formula	space group	theory	result
PdCuAu2	Fm-3m	r²SCAN	ε2 at 3 eV excluding the intraband (Drude) term 8.5; ε2 at 5 eV excluding the intraband (Drude) term 4.7
Y2Si3	Imm2	r²SCAN	ε2 at 0.5 eV excluding the intraband (Drude) term 30; ε2 at 0.75 eV excluding the intraband (Drude) term 36; ε2 at 1 eV excluding the intraband (Drude) term 28; ε2 at 1.25 eV excluding the intraband (Drude) term 22; ε2 at 1.5 eV excluding the intraband (Drude) term 19; ε2 at 2 eV excluding the intraband (Drude) term 19